{"compound": "Ca2Co2As2N", "space_group": "#12", "method": "r2SCAN", "electron occupation of the 2p subshell per nitrogen atom": 4.4, "occupied N 2p band center relative to the Fermi level [eV]": -4.70}
{"compound": "Mg3B7O13S", "space_group": "#120", "method": "r2SCAN", "electron occupation of the 2p subshell per boron atom": 1.1, "occupied B 2p band center relative to the valence band maximum [eV]": -5.94, "electron occupation of the 2p subshell per oxygen atom": 5.0, "occupied O 2p band center relative to the valence band maximum [eV]": -3.70, "electron occupation of the 3p subshell per sulfur atom": 4.8, "occupied S 3p band center relative to the valence band maximum [eV]": -0.94}
{"compound": "CsTmP4O12·6H2O", "space_group": "#15", "method": "r2SCAN", "electron occupation of the 3p subshell per phosphorus atom": 1.1, "occupied P 3p band center relative to the valence band maximum [eV]": -5.41, "electron occupation of the 2p subshell per oxygen atom": 5.0, "occupied O 2p band center relative to the valence band maximum [eV]": -2.68}
{"compound": "BaLaCuTeSe2", "space_group": "Pnma", "method": "r2SCAN+rVV10", "electron occupation of the 5p subshell per barium atom": 6.0, "occupied Ba 5p band center relative to the valence band maximum [eV]": -13.09, "electron occupation of the 5d subshell per lanthanum atom": 1.8, "electron occupation of the 4f subshell per lanthanum atom": 0.2, "occupied La 4f band center relative to the valence band maximum [eV]": -1.52, "electron occupation of the 3d subshell per copper atom": 9.8}
{"compound": "Sc2MgFeC", "space_group": "#123", "method": "r2SCAN", "electron occupation of the 3d subshell per scandium atom": 2.0, "occupied Sc 3d band center relative to the Fermi level [eV]": -1.73, "electron occupation of the 3d subshell per iron atom": 6.7, "occupied Fe 3d band center relative to the Fermi level [eV]": -2.36, "electron occupation of the 2p subshell per carbon atom": 3.6, "occupied C 2p band center relative to the Fermi level [eV]": -3.47}
{"compound": "Ti2CrPd9", "space_group": "#123", "method": "r2SCAN", "electron occupation of the 3d subshell per titanium atom": 2.6, "occupied Ti 3d band center relative to the Fermi level [eV]": -2.58, "electron occupation of the 3d subshell per chromium atom": 4.8, "occupied Cr 3d band center relative to the Fermi level [eV]": -1.57, "electron occupation of the 4d subshell per palladium atom": 9.3, "occupied Pd 4d band center relative to the Fermi level [eV]": -3.04}
{"compound": "Ti4Au2CN", "space_group": "#164", "method": "r2SCAN", "electron occupation of the 2p subshell per nitrogen atom": 4.1, "occupied N 2p band center relative to the Fermi level [eV]": -5.49}
{"compound": "AgPbScF6", "space_group": "#163", "method": "r2SCAN", "electron occupation of the 4d subshell per silver atom": 10, "occupied Ag 4d band center relative to the valence band maximum [eV]": -0.63, "electron occupation of the 6s subshell per lead atom": 1.9, "occupied Pb 6s band center relative to the valence band maximum [eV]": -5.29, "electron occupation of the 6p subshell per lead atom": 0.6, "occupied Pb 6p band center relative to the valence band maximum [eV]": -4.52}
{"compound": "Ni2PdGa2", "space_group": "#127", "method": "r2SCAN", "electron occupation of the 4p subshell per gallium atom": 2.4, "occupied Ga 4p band center relative to the Fermi level [eV]": -4.10}